With DFT (r2SCAN), we obtain for LaNi4Ge2 (lanthanum nickel germanide) [R-3m, no. 166] a volume of 15 A^3/atom.
With r2SCAN+U, we obtain for CoIn2SnO6 (cobalt indium tin oxide) [R3, no. 146] a volume of 12 A^3/atom.
With DFT (r2SCAN), we obtain for Co2In2Si3 (cobalt indium silicide) [P3, no. 143] a volume of 16 A^3/atom.
Calculations on FeCoNiPt [Pm] (2 + 2 superlattice) with EAM (force field) yield a volume of 12 A^3/atom.
With DFT (r2SCAN), we obtain for CsGaSe2 (cesium gallium selenide) [C2/c, no. 15] (at 1 GPa) a volume of 33 A^3/atom.
With DFT (r2SCAN), we obtain for intermetallic Fe8NiPd3 [P4/mmm, no. 123] a volume of 13 A^3/atom.
Calculations on Ag6MnF12 (silver manganese fluoride) [R-3, no. 148] with r2SCAN+U yield a volume of 15 A^3/atom.
With DFT (r2SCAN), we obtain for ordered Cd0.125Zn0.875Te [R3m, no. 160] a volume of 29 A^3/atom.
With SG4, we obtain for Sr2NiAgSi6 [Amm2] a volume of 18 A^3/atom.
With DFT (PBEsol), we obtain for BeCdSn2SbAs3 [Cm, no. 8] a volume of 26 A^3/atom.
Calculations on KCuH3 (potassium copper hydride) [I4/mmm, no. 139] with MS1 yield a volume of 13 A^3/atom.
Calculations on intermetallic Ba5Ag2Bi [I4/mcm, no. 140] with DFT (r2SCAN) yield a volume of 41 A^3/atom.
With DFT (PBEsol), we obtain for zinc silicon arsenide [R3m, no. 160] (at 4.5 GPa) a volume of 20 A^3/atom.
With DFT (r2SCAN), we obtain for NaBiS2 [R3m] (R3m order with 40% unlike pairs) a volume of 24 A^3/atom.
With DFT (r2SCAN), we obtain for AmTaN3 (americium tantalum nitride) [Pnma, no. 62] a volume of 13 A^3/atom.
With DFT (r2SCAN), we obtain for Mg2Co6C (magnesium cobalt carbide) [Fm-3m, no. 225] a volume of 11 A^3/atom.